According to r2SCAN+SOC, half-Heusler VRuSb (F-43m) (remark: The undoped crystal's own electrons and holes change the coefficient by 10 μV/K or more up to 10¹⁹ per cm³ at 600 K and up to 10²⁰ at 900 K, and the second set's often at heavier doping and lower temperature too. Those values, of which some even have their sign reversed, hang on the gap, and on giving electrons and holes the same relaxation time. HSE06 gives these bands a gap of 1.05 eV) has a undoped Seebeck coefficient with scattering by density of states (300 K) of -510 μV/K, a undoped Seebeck coefficient with scattering by density of states (600 K) of -286 μV/K and a undoped Seebeck coefficient with scattering by density of states (900 K) of -182 μV/K.

At the r²SCAN level, Ag3Al5 (Amm2) shows a mean Bader basin volume (Ag) of 20.3 Å³ and a mean Bader basin volume (Al) of 14.1 Å³.

According to r2SCAN+rVV10, CrIrTe4 (C2/m) has a nearest neighbours (Ir–Te) of 2.66 Å and a nearest neighbours (Cr–Te) of 2.70 Å.

When Cu2ZnSnSe4 (I-4) is measured, the density is 5.671 g/cm³ (tetragonal, single crystal, grown by Bridgman method, X-ray density). At the r2SCAN+rVV10 level, kesterite CZTSe (I-4) shows a density of 5.72 g/cm³, an energy above competing phases of 8 meV/atom and a cohesive energy of 3.49 eV/atom.

At the r2SCAN+SOC level, In3SbS6 (P21/m) shows a undoped Seebeck coefficient with scattering by density of states (900 K) of -795 μV/K.

At the r2SCAN+rVV10 level, Cs2RbGe2Cl7 (C2/m) shows a quadrupole coupling size (Rb) of 2.89 MHz, a highest NQR line (Rb) of 1.49 MHz, a field gradient Vzz (Ge) of -4.85 ×10²¹ V/m², a field gradient's asymmetry (Ge) of 0.64, a quadrupole coupling size (Ge) of 23.0 MHz and a highest NQR line (Ge) of 3.70 MHz.

According to r²SCAN, Sr2Pd3In2 (C2/m) has a permittivity at 633 nm (ε1) of -6.3 and a permittivity at 633 nm (ε2) of 9.8.

At the r²SCAN level, CoPt9Al2 (P4/mmm) shows a states at Fermi level with spin-orbit coupling of 0.69 per eV per atom and a cohesive energy with spin-orbit coupling of 5.34 eV/atom.

According to MACE-MPA-0 (machine-learned potential), CdGa4Bi4S (R3m) has a volume of 31.3 Å³ per atom.

At the r2SCAN+SOC level, holes in BaAl2As2 (P21/c) (remark: The undoped crystal's own electrons and holes change the coefficient by 10 μV/K or more up to 10¹⁸ per cm³ at 900 K, and the second set's often at heavier doping and lower temperature too. Those values hang on the gap, and on giving electrons and holes the same relaxation time. r2SCAN usually makes a gap too narrow. HSE06 gives these bands a gap of 1.51 eV) shows a Seebeck coefficient at 600 K (doping 1e+18 per cm³) of 640 μV/K, a Seebeck coefficient at 600 K (doping 1e+19 per cm³) of 442 μV/K, a Seebeck coefficient at 600 K (doping 1e+20 per cm³) of 248 μV/K and a Seebeck coefficient at 600 K (doping 1e+21 per cm³) of 83 μV/K.

At the r²SCAN level, the Mn2Fe3Pt2Ni3(110) surface (P4mm) (3.7 Å slab) (remark: not the ground state) shows a surface energy of 1.99 J/m².

At the r²SCAN level, Np2AsH2S (P-3m1) shows a nearest neighbours (Np–H) of 2.25 Å, a nearest neighbours (H–S) of 2.88 Å and a nearest neighbours (Np–As) of 2.96 Å.

According to r2SCAN+U, Sr3VSi2O8 (P-3m1) has a mean Bader charge (Sr) of 1.64 e, a mean Bader charge (V) of 1.56 e, a mean Bader charge (Si) of 3.30 e and a mean Bader charge (O) of -1.63 e.

At the r2SCAN+rVV10 level, CsGdMnSe3 (Cmcm) shows a shear modulus of 17.7 GPa, a Young's modulus of 43.5 GPa, a Poisson ratio of 0.23, a density of 5.26 g/cm³, a hydrostatic bulk modulus of 25.8 GPa and a universal anisotropy index of 1.1.

According to r²SCAN, TaWB (Cmcm) has a plasma frequency of 4.64 eV, a rms Fermi velocity of 6.06 ×10⁵ m/s, a resistivity times mean free path of 15.5 ×10⁻¹⁶ Ω m², a lowest plasma frequency of 4.49 eV, a highest plasma frequency of 4.76 eV and a resistivity times mean free path along best axis of 14.6 ×10⁻¹⁶ Ω m².

According to r²SCAN, Li2SrSnS4 (I-42m) (calculated at 600 K) has a lattice thermal conductivity within one 100 nm grain (a) of 1.2 W/(m K), a lattice thermal conductivity within one 100 nm grain (b) of 1.2 W/(m K) and a lattice thermal conductivity within one 100 nm grain (c) of 0.87 W/(m K).

At the r²SCAN level, V12Zn3Ge (Pmmm) shows a magnetic moment of 0.00 μB per atom.

At the r²SCAN level, Ru5Si3 (Pbam) shows a highest phonon frequency of 424 cm-1, a mean phonon frequency of 226 cm-1, a Debye temperature of the mean phonon frequency of 433 K, a widest phonon gap of 38 cm-1, a zero point energy of 42.0 meV/atom and an isochoric specific heat at 298 K of 0.303 J/(g K).

According to r2SCAN shifted to the HSE06 gap, MnInCrS4 (Imma) has a calculated onset above band gap of 0.14 eV, an onset of direct absorption at 10 per μm of 2.81 eV, a direct absorption at 589 nm of 0.00 per μm and an efficiency of an ideal solar cell 0.5 μm thick by direct absorption of 13.8 %.

At the r2SCAN+U level, ZnNiTiO4 (Imma) shows a highest phonon frequency of 727 cm-1, a highest longitudinal phonon frequency at gamma of 727 cm-1, a mean phonon frequency of 358 cm-1, a Debye temperature of the mean phonon frequency of 687 K, a widest phonon gap of 10 cm-1 and a zero point energy of 66.6 meV/atom.

In experiments on NiO (Fm-3m), the surface ionisation energy is 5.4 eV. At the r2SCAN+U level, the (100) surface of NiO (Fm-3m) shows a surface ionization energy of 5.23 eV.

According to r2SCAN+rVV10, SrLa6OsI12 (R-3) has a mean Bader basin volume (Sr) of 20.2 Å³, a mean Bader basin volume (La) of 24.4 Å³, a mean Bader basin volume (Os) of 39.0 Å³ and a mean Bader basin volume (I) of 52.2 Å³.

According to r2SCAN+U+rVV10, Cs3Cu2CdBr9 (P-3m1) has an electrons per atom (filled shells, Cs 5p) of 6.0, a band centre from the Fermi level (filled shells, Cs 5p) of -6.72 eV, an electrons per atom (filled shells, Cu 3d) of 9.6, a band centre from the Fermi level (filled shells, Cu 3d) of -2.84 eV, an electrons per atom (filled shells, Cd 4d) of 10 and a band centre from the Fermi level (filled shells, Cd 4d) of -7.89 eV.

At the r²SCAN level, CaMgAg4 (P6/mmm) shows a states at the Fermi level per eV per atom of its element (Ca 3d) of 0.50 and a states at the Fermi level per eV per atom of its element (Ag 4d) of 0.032.